Simulation summary

rhombohedral ordered Ca2NBr0.5I0.5 (No. 166); PBEsol; Debye temperature derived from elastic moduli: 371.3 K
monoclinic Na2LuScTe4 (No. 10); r2SCAN; Debye temperature derived from elastic moduli: 216.5 K; reciprocal of the direction-averaged inverse hole effective mass: 0.316 m0
monoclinic ordered In0.25Ga0.75P0.75Sb0.25 (No. 6); PBEsol; Debye temperature derived from elastic moduli: 324.0 K
rhombohedral Lu2SnSe (No. 166); HISS; Debye temperature derived from elastic moduli: 228.2 K